{"formula": "NiPd5", "sg": "P-62m", "xc": "r²SCAN", "zz component of the Ni electric-field-gradient tensor in its principal axis system [×10²¹ V/m²]": 1.71, "asymmetry parameter of the electric field gradient at Ni": 0.71, "magnitude of CQ(Ni) [MHz]": 6.71, "highest nuclear quadrupole resonance frequency of nickel [MHz]": 3.62}
{"formula": "MgHfNi2Bi2", "sg": "I-42d", "xc": "r²SCAN", "zz component of the Mg electric-field-gradient tensor in its principal axis system [×10²¹ V/m²]": 0.066, "asymmetry parameter of the electric field gradient at Mg": 0.00, "magnitude of CQ(Mg) [MHz]": 0.318, "highest nuclear quadrupole resonance frequency of magnesium [MHz]": 0.095, "zz component of the Hf electric-field-gradient tensor in its principal axis system [×10²¹ V/m²]": -1.09, "asymmetry parameter of the electric field gradient at Hf": 0.00}
{"formula": "Cu6AlGe", "sg": "Pmm2", "xc": "r²SCAN", "zz component of the Al electric-field-gradient tensor in its principal axis system [×10²¹ V/m²]": 0.31, "asymmetry parameter of the electric field gradient at Al": 0.06, "magnitude of CQ(Al) [MHz]": 1.10, "highest nuclear quadrupole resonance frequency of aluminum [MHz]": 0.330, "zz component of the Ge electric-field-gradient tensor in its principal axis system [×10²¹ V/m²]": -2.31, "asymmetry parameter of the electric field gradient at Ge": 0.04}
{"formula": "Sr3Y3MgS8", "sg": "R-3m", "xc": "r²SCAN+rVV10", "zz component of the Mg electric-field-gradient tensor in its principal axis system [×10²¹ V/m²]": 0.08, "asymmetry parameter of the electric field gradient at Mg": 0.00, "magnitude of CQ(Mg) [MHz]": 0.377, "highest nuclear quadrupole resonance frequency of magnesium [MHz]": 0.113}
{"formula": "Tl2Pb3HgCl8", "sg": "R3m", "xc": "r²SCAN+rVV10", "zz component of the Pb electric-field-gradient tensor in its principal axis system [×10²¹ V/m²]": -10.0, "asymmetry parameter of the electric field gradient at Pb": 0.70}
{"formula": "Sr2PdAu2", "sg": "C2/m", "xc": "r²SCAN", "zz component of the Pd electric-field-gradient tensor in its principal axis system [×10²¹ V/m²]": 7.73, "asymmetry parameter of the electric field gradient at Pd": 0.40, "magnitude of CQ(Pd) [MHz]": 123, "highest nuclear quadrupole resonance frequency of palladium [MHz]": 35.9}
{"formula": "AgMnO3", "sg": "Im-3", "xc": "r²SCAN+U", "zz component of the Mn electric-field-gradient tensor in its principal axis system [×10²¹ V/m²]": -0.60, "asymmetry parameter of the electric field gradient at Mn": 0.00, "magnitude of CQ(Mn) [MHz]": 4.81, "highest nuclear quadrupole resonance frequency of manganese [MHz]": 1.44, "zz component of the O electric-field-gradient tensor in its principal axis system [×10²¹ V/m²]": -12.5, "asymmetry parameter of the electric field gradient at O": 0.12}
{"formula": "Ce2Tc3Cu", "sg": "C2/m", "xc": "r²SCAN", "zz component of the Cu electric-field-gradient tensor in its principal axis system [×10²¹ V/m²]": -5.62, "asymmetry parameter of the electric field gradient at Cu": 0.49, "magnitude of CQ(Cu) [MHz]": 29.9, "highest nuclear quadrupole resonance frequency of copper [MHz]": 15.5}
{"formula": "BaLaAuS3", "sg": "Cmcm", "xc": "r²SCAN+rVV10", "zz component of the Ba electric-field-gradient tensor in its principal axis system [×10²¹ V/m²]": 2.38, "asymmetry parameter of the electric field gradient at Ba": 0.88, "magnitude of CQ(Ba) [MHz]": 13.6, "highest nuclear quadrupole resonance frequency of barium [MHz]": 7.62, "zz component of the La electric-field-gradient tensor in its principal axis system [×10²¹ V/m²]": 3.96}
{"formula": "La3NiRh2InSn2", "sg": "Amm2", "xc": "r²SCAN", "zz component of the In electric-field-gradient tensor in its principal axis system [×10²¹ V/m²]": -4.00, "asymmetry parameter of the electric field gradient at In": 0.56, "magnitude of CQ(In) [MHz]": 74.7, "highest nuclear quadrupole resonance frequency of indium [MHz]": 12.1, "zz component of the Sn electric-field-gradient tensor in its principal axis system [×10²¹ V/m²]": 8.75, "asymmetry parameter of the electric field gradient at Sn": 0.61}
{"formula": "Zr4Ti2Zn3C3", "sg": "C2/c", "xc": "r²SCAN", "zz component of the Ti electric-field-gradient tensor in its principal axis system [×10²¹ V/m²]": -0.66, "asymmetry parameter of the electric field gradient at Ti": 0.97, "magnitude of CQ(Ti) [MHz]": 3.94, "highest nuclear quadrupole resonance frequency of titanium [MHz]": 0.759}
{"formula": "Mg2Ir2Zn", "sg": "Immm", "xc": "r²SCAN", "zz component of the Mg electric-field-gradient tensor in its principal axis system [×10²¹ V/m²]": -1.82, "asymmetry parameter of the electric field gradient at Mg": 0.60, "magnitude of CQ(Mg) [MHz]": 8.76, "highest nuclear quadrupole resonance frequency of magnesium [MHz]": 2.48, "zz component of the Zn electric-field-gradient tensor in its principal axis system [×10²¹ V/m²]": 11.4, "asymmetry parameter of the electric field gradient at Zn": 0.75}